| Formula | Symmetry | Functional | Result |
|---|---|---|---|
| Al4CuPtTi2 | Amm2, no. 38 | r²SCAN+SOC | electronic DOS in a window of about ±0.2 eV centered on the Fermi energy 0.679 states/eV per atom |
| Cr on Ge(111) | - | r²SCAN | γ_int 1.23 J m⁻² |
| Ag5Ba6Mg | Cmmm, no. 65 | r²SCAN | interband ε2 at 0.5 eV 21; interband ε2 at 0.75 eV 7.2; interband ε2 at 1 eV 5.6; interband ε2 at 1.25 eV 7.7; interband ε2 at 1.5 eV 7.1; interband ε2 at 2 eV 5.4 |
| Rb2YBiSe4 | P2/m | r²SCAN+rVV10 | mh* along a 0.38 m₀; mh* (∥ b) 2.1 m₀; mh* (⊥ ab plane) 5.3 m₀ |